First-principles data

monoclinic Ga₂Se₆Sr₃ in C2/c was studied in r²SCAN+rVV10 with independent particles and HSE06's gap, where absorption reaches 1 per μm, where its photon energy at α = 1 × 10⁴ cm⁻¹ equals 3.20 eV.

Within r²SCAN with independent particles and G0W0's gap, where absorption reaches 1 per μm, ZrCuSiAs-type AsLaOZn in P4/nmm (gap: G0W0, wavelength: 808, thickness: 500) (remark: 1.21 eV above the gap) is found to have a photon energy at α = 1 × 10⁴ cm⁻¹ of 2.82 eV.

Within r²SCAN with independent particles and r²SCAN's gap, where absorption reaches 1 per μm, SrCd2O3 in R3m (remark: by direct transitions alone, 0.34 eV above the indirect gap) is found to have a photon energy at α = 1 × 10⁴ cm⁻¹ of 1.33 eV.

Within r²SCAN with independent particles and G0W0's gap, where absorption reaches 1 per μm, tetragonal GeP₄Sr₂ in I-42d (gap: G0W0, wavelength: 808, thickness: 500) (remark: 0.46 eV above the gap) is found to have a photon energy at α = 1 × 10⁴ cm⁻¹ of 1.92 eV.

HgCd2Br6 in C222 was studied in r²SCAN+rVV10 with independent particles and HSE06's gap, where absorption reaches 1 per μm, where its photon energy at α = 1 × 10⁴ cm⁻¹ equals 3.11 eV.

orthorhombic AlCa₃Sb₃ in Cmce (gap: HSE06, wavelength: 589, thickness: 500) was studied in r²SCAN+rVV10 with independent particles and HSE06's gap, where absorption reaches 1 per μm (remark: 0.61 eV above the gap), where its photon energy at α = 1 × 10⁴ cm⁻¹ equals 1.55 eV.

rhombohedral Ca₂IP in R-3m was studied in r²SCAN+rVV10 with independent particles and HSE06's gap, where absorption reaches 1 per μm (remark: by direct transitions alone, 0.33 eV above the indirect gap), where its photon energy at α = 1 × 10⁴ cm⁻¹ equals 2.69 eV.

KNaAu2H6 in P4/m was studied in an independent-particle absorption spectrum (r²SCAN, shifted to HSE06's gap) (remark: by direct transitions alone, 0.23 eV above the indirect gap), where its photon energy at α = 1 × 10⁴ cm⁻¹ equals 3.16 eV.